DFT results

According to MACE-MPA-0+D3(BJ) (machine-learned potential), AuCsSe2 (P4/mbm) has a unit cell volume of 258.6 Å³ and a number of formula units Z of 2. According to LDA, AlGaP2 (R3m) has a unit cell volume (hexagonal axes) of 238.4 Å³, a number of formula units Z of 3 and a volume per atom of 19.87 Å³. At the r2SCAN level, Mn2Au (I4/mmm) shows a unit cell volume of 93.66 Å³, a number of formula units Z of 2 and a volume per atom of 15.61 Å³. According to PBEsol, HfMo3N4 (P-3m1) has a unit cell volume (8 atoms) of 81.67 Å³. According to r2SCAN, Fe3InSn2 (P6/mmm) has a unit cell volume of 108.7 Å³ and a number of formula units Z of 1. According to MACE-MPA-0 (machine-learned potential), Co4YZnZr2 (R-3m) (remark: doubtful: it relaxed to a cell whose proportions differ from the given one's by over 8%) has a unit cell volume (hexagonal axes) of 384.9 Å³, a number of formula units Z of 3 and a volume per atom of 16.04 Å³. At the MACE-MPA-0 (machine-learned potential) level, Sc4Fe2O (I4/mmm) shows a unit cell volume of 250.5 Å³, a number of formula units Z of 2 and a volume per atom of 17.89 Å³. According to SevenNet-l3i5 (machine-learned potential), Ag2HgS4Sn (Ama2) has a unit cell volume (Z = 4) of 819.8 Å³ and a volume per atom of 25.62 Å³. At the PBEsol level, ZnH4O2Br2 (C2/m) shows a unit cell volume of 249.7 Å³ and a number of atoms in the cell of 18. According to r2SCAN+rVV10, Bi7F5O6S2 (I4mm) has a unit cell volume (Z = 2) of 646.0 Å³. According to PET-OMAD-S (machine-learned potential), GeLaZn (P6_3/mmc) has a unit cell volume (6 atoms) of 134.4 Å³. At the r2SCAN+D4 level, HfTa2Te6 (C2/m) shows a unit cell volume (Z = 2) of 517.9 Å³. At the r2SCAN level, KO6ScTi2 (P4/mmm) shows a unit cell volume of 112.6 Å³ and a number of atoms in the cell of 10. According to r2SCAN, S2VZr (P6_3/mmc) has a unit cell volume of 134.0 Å³ and a number of atoms in the cell of 8. At the r2SCAN level, AsCo4Sb3 (Pmm2) shows a unit cell volume of 127.8 Å³ and a number of formula units Z of 1. According to PBEsol, AlGa2N5Sc2 (R3m) has a unit cell volume (hexagonal axes, 30 atoms) of 297.6 Å³ and a volume per atom of 9.919 Å³.